## trigonal Nb4Sn2CN (space group P-3m1, No. 164)
r2SCAN results
density of states at the Fermi level with spin-orbit coupling: 0.42 per eV per atom

## monoclinic Pd8Au3 (space group C2/m, No. 12)
r2SCAN results
density of states at the Fermi level with spin-orbit coupling: 1.25 per eV per atom

## cubic TaCoNiZn (space group F-43m, No. 216)
r2SCAN results
density of states at the Fermi level with spin-orbit coupling: 0.22 per eV per atom
cohesion energy calculated with SO coupling: 4.78 eV/atom

## monoclinic Pt2CuAu8 (space group C2/m, No. 12)
r2SCAN results
density of states at the Fermi level with spin-orbit coupling: 0.33 per eV per atom

## orthorhombic Pd4AlSn (space group Pnma, No. 62)
r2SCAN results
density of states at the Fermi level with spin-orbit coupling: 0.33 per eV per atom

## monoclinic Hg2MnTa2Se6 (space group C2/m, No. 12)
r²SCAN+rVV10 results
density of states at the Fermi level with spin-orbit coupling: 0.07 per eV per atom

## HfCo6Ge6 (space group P6/mmm)
r2SCAN results
density of states at the Fermi level with spin-orbit coupling: 0.50 per eV per atom

## triclinic Au5Al2Sn2 (space group P-1, No. 2)
r2SCAN results
density of states at the Fermi level with spin-orbit coupling: 0.35 per eV per atom

## tetragonal YPd7Sb2 (space group I4/mmm, No. 139)
r2SCAN results
density of states at the Fermi level with spin-orbit coupling: 0.40 per eV per atom

## rhombohedral Ca2Pt6AlB (space group R-3m, No. 166)
r2SCAN results
density of states at the Fermi level with spin-orbit coupling: 0.40 per eV per atom
cohesion energy calculated with SO coupling: 5.31 eV/atom

## monoclinic Zr6Ir5Pd (space group P2/m, No. 10)
r2SCAN results
density of states at the Fermi level with spin-orbit coupling: 0.67 per eV per atom

## Mg2Pd4CuSb (space group R-3m)
r2SCAN results
density of states at the Fermi level with spin-orbit coupling: 0.33 per eV per atom

## tetragonal WPd12Ga3 (space group P4/mmm, No. 123)
r2SCAN results
density of states at the Fermi level with spin-orbit coupling: 0.49 per eV per atom

## tetragonal Mg3PtAu2 (space group P4/mmm, No. 123)
r2SCAN results
density of states at the Fermi level with spin-orbit coupling: 0.30 per eV per atom

## orthorhombic W4O10(PO4) (space group P212121, No. 19)
r2SCAN results
density of states at the Fermi level with spin-orbit coupling: 0.10 per eV per atom
cohesion energy calculated with SO coupling: 6.20 eV/atom

## orthorhombic LaAu3In (space group Cmcm, No. 63)
r2SCAN results
density of states at the Fermi level with spin-orbit coupling: 0.49 per eV per atom

## cubic Yb4Os6O19 (space group I23, No. 197)
r2SCAN results
density of states at the Fermi level with spin-orbit coupling: 0.81 per eV per atom

## hexagonal Mg14ZrBi (space group P-6m2, No. 187)
r2SCAN results
density of states at the Fermi level with spin-orbit coupling: 0.45 per eV per atom

## MgHfPt (space group Pnma)
r2SCAN results
density of states at the Fermi level with spin-orbit coupling: 0.43 per eV per atom
cohesion energy calculated with SO coupling: 5.15 eV/atom

## cubic U4Os7Ge6 (space group Im-3m, No. 229)
r2SCAN results
density of states at the Fermi level with spin-orbit coupling: 1.08 per eV per atom

## orthorhombic Y2Au3Sn (space group Pmm2, No. 25)
r2SCAN results
density of states at the Fermi level with spin-orbit coupling: 0.43 per eV per atom

## tetragonal CrPd12Sn3 (space group P4/mmm, No. 123)
r2SCAN results
density of states at the Fermi level with spin-orbit coupling: 0.55 per eV per atom

## monoclinic Ca2NiIO6 (space group P21/c, No. 14)
r²SCAN+U results
density of states at the Fermi level with spin-orbit coupling: 0.08 per eV per atom

## trigonal Na2IrN (space group P-3m1, No. 164)
r2SCAN results
density of states at the Fermi level with spin-orbit coupling: 0.18 per eV per atom
cohesion energy calculated with SO coupling: 3.52 eV/atom